Calculated properties

We ran r²SCAN+rVV10 on C2H6N3O4PS [Cc] and found that its cell volume V is 708.6 Å³, its number of formula units Z is 4 and its volume per atom is 10.42 Å³.
We ran PBE on hafnium monosilicide [Cmcm] and found that its volume of the conventional unit cell is 160.7 Å³ and its number of formula units Z is 4.
When Sr3MnN3 [P63/m] is calculated with r²SCAN, the conventional cell volume is 266.1 Å³, the number of formula units Z is 2 and the volume per atom is 19.01 Å³.
We ran CHGNet 0.3.0 (machine-learned potential) on PtPdGeSi [P21/m] and found that its unit cell volume (Z = 2) is 129.7 Å³.
We ran PBEsol on CdHgSe2 [P-4m2] and found that its cell volume (4 atoms) is 114.3 Å³.
When LiLaS2 [R-3m] is calculated with MACE-MPA-0+D3(BJ) (machine-learned potential), the unit cell volume (hexagonal axes, Z = 3) is 263.2 Å³.
When BaV2PdO8 [P-3] is calculated with PBEsol, the volume of the conventional unit cell is 168.1 Å³, the number of formula units Z is 1 and the volume per atom is 14.01 Å³.
When La2RuIn8 [P4/mmm] is calculated with r²SCAN+rVV10, the cell volume V (Z = 1) is 272.8 Å³.
We ran LAK on B20 osmium monosilicide and found that its unit cell volume is 109.4 Å³, its number of atoms in the cell is 8 and its volume per atom is 13.68 Å³.
When PtCo2Ni [P4/mmm] is calculated with EAM (force field), the cell volume V is 46.87 Å³ and the number of formula units Z is 1.
We ran r²SCAN+D3(BJ) on Ta2Sn2S7Se [P3m1] and found that its volume of the conventional unit cell (12 atoms) is 258.2 Å³ and its volume per atom is 21.51 Å³.
We ran SevenNet-0 (machine-learned potential) on Fe6CoPt2Ru [P4mm] and found that its cell volume (Z = 1) is 128.2 Å³.
When BaLa2In2S7 [Pbam] is calculated with PBE0, the cell volume is 592.8 Å³ and the number of formula units Z is 2.
We ran r²SCAN on Zr2Se [P63/mmc] and found that its unit cell volume (Z = 2) is 131.6 Å³.
We ran r²SCAN on Ta3Mo5 [P-4m2] and found that its unit cell volume (8 atoms) is 131.1 Å³ and its volume per atom is 16.38 Å³.
We ran r²SCAN on ThPbI6 [P-31c] and found that its unit cell volume (16 atoms) is 741.7 Å³.